DFT results

When C10H5F3N4S (P-1, #2) is calculated with r2SCAN+SOC, the r2SCAN band gap with spin-orbit coupling is 2.52 eV.
When C19H15N3O2 (P-1, #2) is calculated with r2SCAN+SOC, the r2SCAN band gap with spin-orbit coupling is 2.07 eV.
When C11H7N5 (Cc) is calculated with r2SCAN+SOC, the r2SCAN band gap with spin-orbit coupling is 3.05 eV.
We ran r2SCAN+SOC on K2La(NO3)5·2H2O (Fdd2, #43) and found that its r2SCAN band gap with spin-orbit coupling is 4.12 eV.
We ran r2SCAN+SOC on CdAl2Br6Cl2 (P-3, #147) and found that its r2SCAN band gap with spin-orbit coupling is 3.62 eV.
We ran r2SCAN+SOC on Cs3Rb3CaCl8 (R-3m, #166) and found that its r2SCAN band gap with spin-orbit coupling is 5.57 eV.
When KInSe (Cmcm) is calculated with r2SCAN+SOC, the r2SCAN band gap with spin-orbit coupling is 0.28 eV.
When CdZn4Te4S (Imm2, #44) is calculated with r2SCAN+SOC, the r2SCAN band gap with spin-orbit coupling is 1.38 eV.
We ran r2SCAN+SOC on RbLiSO4 (P21/c, #14) and found that its r2SCAN band gap with spin-orbit coupling is 6.11 eV.
We ran r2SCAN+SOC on C18H10Cl2N4O4 (P-1, #2) and found that its r2SCAN band gap with spin-orbit coupling is 3.17 eV.
When RbInS2 (I4/mcm, #140) is calculated with r2SCAN+SOC, the r2SCAN band gap with spin-orbit coupling is 2.71 eV.
We ran r2SCAN+SOC on C8H15ClN2O (P-1, #2) and found that its r2SCAN band gap with spin-orbit coupling is 4.33 eV.
When Fr2Hf(BO3)2 (R-3m) is calculated with r2SCAN+SOC, the r2SCAN band gap with spin-orbit coupling is 3.32 eV.
When C5H4O3 (P212121, #19) is calculated with r2SCAN+SOC, the r2SCAN band gap with spin-orbit coupling is 3.95 eV.
We ran r2SCAN+SOC on Ag3NbTe2Se2 (Cmm2, #35) and found that its r2SCAN band gap with spin-orbit coupling is 1.15 eV.
We ran r2SCAN+SOC on Ca6HfO8 (Fm-3m, #225) and found that its r2SCAN band gap with spin-orbit coupling is 4.66 eV.